Q: What does GGA-PBE give for Y3MgH4 (space group P4/mmm, #123)?
A: The magnetic moment is 0.00 μB/formula unit.

Q: What does GGA-PBE give for LaIr3Zn2 (space group P6/mmm, #191)?
A: The net moment per formula unit is 0.00 μB.

Task: estimate the r²SCAN result for SrPd2Cd2 (space group Pnma, #62).
Answer: total magnetic moment per formula unit 0.00 μB

Q: What does r2SCAN+U give for RbCrUO6 (space group P21/c)?
A: The net magnetic moment is 0.00 μB/formula unit.

Q: What does r2SCAN+rVV10 give for YbF2 (space group Fm-3m)?
A: The net magnetic moment is 0.00 μB per formula unit.

Task: estimate the rev-vdW-DF2 result for SbTe4 (space group C2/m, #12).
Answer: total magnetic moment 0.00 μB per formula unit

Task: estimate the r²SCAN result for Al23O27N5 (space group R3m).
Answer: total magnetization 0.00 μB per formula unit

Q: What does r²SCAN give for Co2AlSi3 (space group Pn-3m)?
A: The net moment per formula unit is 0.00 μB.

Task: estimate the r2SCAN+rVV10 result for Li6WNiAs4 (space group I222).
Answer: total magnetic moment 0.00 μB/formula unit

Task: estimate the rev-vdW-DF2 result for TaV2SnS8 (space group P2/m, #10) (remark: another spin order may be lower).
Answer: net moment m per formula unit 2.27 Bohr magnetons

Task: estimate the BLYP result for Cr2AsSb (space group P-6m2, #187) (remark: another spin order may be lower).
Answer: total magnetic moment 5.52 μB per formula unit

Task: estimate the PBE+U result for Eu2Co12P7 (space group P-6).
Answer: net magnetic moment 17.75 μB/formula unit

Q: What does r2SCAN+rVV10 give for Ca3SiO4I2 (space group P-1, #2)?
A: The net magnetic moment is 0.00 μB/formula unit.

Task: estimate the RPBE result for YV3O6 (space group R3) (remark: another spin order may be lower).
Answer: total magnetic moment 6.0 μB per formula unit

Task: estimate the HSE03 result for YbFe4Ge2 (space group P42/mnm).
Answer: total spin moment per formula unit 10.75 μB

Q: What does r2SCAN+rVV10 give for BaSrCuH4F (space group Ama2, #40)?
A: The magnetic moment is 0.00 μB/formula unit.

Task: estimate the r²SCAN result for NaCaWReO8 (space group I-4, #82).
Answer: magnetic moment 0.00 μB per formula unit

Q: What does r2SCAN+rVV10 give for Cu3PaTe4 (space group P-43m, #215)?
A: The total spin moment is 0.00 μB per formula unit.

Q: What does r2SCAN+rVV10 give for CrP2N5 (space group C2/c, #15)?
A: The net moment m per formula unit is 1.00 Bohr magnetons.

Task: estimate the BLYP result for Fe2Co3Ga (space group C2/m) (remark: another spin order may be lower).
Answer: total spin moment 9.24 μB per formula unit

Task: estimate the HISS result for DyTlSe2 (space group R-3m) (remark: other calculations of this phase find no net moment).
Answer: total magnetic moment per formula unit 4.96 μB

Q: What does r²SCAN give for SrCaMnBiO6 (space group Cm) (remark: another spin order may be lower)?
A: The magnetic moment is 3.27 μB per formula unit.

Task: estimate the HSE result for magnesium metaborate (space group Pbcn, #60).
Answer: total magnetic moment per formula unit 0.00 μB

Q: What does optB88-vdW give for HfPtVTe6 (space group P3m1, #156) (remark: another spin order may be lower)?
A: The magnetic moment per formula unit is 1.49 μB.